Computed values

rhombohedral SrAu₄P₂ (space group R3̄m, no. 166) was studied in r2SCAN meta-GGA, where its lowest zone-center optical phonon frequency (negative if imaginary) equals -91.12 cm⁻¹.

Within r2SCAN meta-GGA, orthorhombic Co₅B₁₆ (space group Pmma, no. 51) is found to have a volumetric mass density of 5.17 g/cm3, a ΔE vs. competing phases of 30 meV atom⁻¹, an E_coh of 5.95 eV atom⁻¹ and a DOS(EF) of 0.20 per eV per atom.

monoclinic SrNiF₅ (space group P2₁/c, no. 14) was studied in r2SCAN+U shifted to the HSE06 gap, where its optical absorption edge at 1 μm⁻¹ (direct transitions only) equals 4.01 eV, its computed optical absorption onset relative to Eg equals 0.07 eV, its optical absorption edge at 10 μm⁻¹ (direct transitions only) equals 4.95 eV, its direct absorption coefficient at 589 nm equals 0.00 per μm and its photovoltaic efficiency limit of a 0.5 μm film from direct optical transitions equals 0.0 %.

Magnesium on the tungsten site (Mg_W) in tungstenite (tungsten(IV) sulfide) (space group P6₃/mmc, no. 194) was studied in r2SCAN+rVV10 with HSE06 band edges (remark: further charges may be stable), where its ZPL energy for hole capture by the -2 charge state equals 0.93 eV, its relaxation energy for hole capture in charge state -2 equals 0.04 eV, its free-to-bound emission peak (radiative hole capture, initial q = -2) equals 0.89 eV and its PL band width W(300 K) for hole capture by the -2 state equals 0.11 eV.

Within r2SCAN+rVV10 shifted to the HSE06 gap, C16H32N4O8S2 (space group P-1) is found to have a refractive index for 589 nm light polarised at an angle of 28° to the a-axis of 1.57, a n(589 nm) at 24° from the b axis of 1.77 and a refractive index at 589 nm at 58° to the c axis of 1.83.

orthorhombic Au₇GaGe₂ (space group Cmmm, no. 65) was studied in r2SCAN meta-GGA, where its reflectivity at 450 nm equals 59 %, its reflectivity at 550 nm equals 63 %, its reflectivity at 633 nm equals 64 % and its reflectivity at 650 nm equals 65 %.

Within r2SCAN meta-GGA, orthorhombic TaCo₂B₄ (space group Immm, no. 71) is found to have a ΔEf of -0.48 eV atom⁻¹.

Within r2SCAN+rVV10, schuetteite (trimercury dioxide sulfate) (space group P3₁21, no. 152) is found to have a first-neighbor distance r(S–O) of 1.48 angstrom and a first-neighbor distance r(Hg–O) of 2.07 angstrom.

tetragonal Nb₅GaSb₂ (space group I4/mcm, no. 140) was studied in r2SCAN meta-GGA, where its average energy of a set of vacancies equals 1.41 eV.

Within HSE06 hybrid DFT, zinc on the magnesium site (Zn_Mg) in tetragonal Mg₂CdZnS₄ (space group I4̄2m, no. 121) (remark: further charges may be stable) is found to have a transition level ε(+2/0) measured from the VBM of 0.08 eV and a transition level ε(+2/0) measured down from the CBM of 3.38 eV.

Within r2SCAN meta-GGA, rhombohedral BaMg₂Ag (space group R3m, no. 160) is found to have an imaginary part of the interband dielectric function at 0.5 eV of 78, an imaginary part of the interband dielectric function at 0.75 eV of 35, an imaginary part of the interband dielectric function at 1 eV of 21, an imaginary part of the interband dielectric function at 1.25 eV of 21, an imaginary part of the interband dielectric function at 1.5 eV of 13 and an imaginary part of the interband dielectric function at 2 eV of 4.7.

tetragonal CaPtGa₅ (space group P4/mmm, no. 123) was studied in optB86b-vdW, where its density of states within about 0.4 eV of the Fermi energy equals 0.306 states/eV per atom.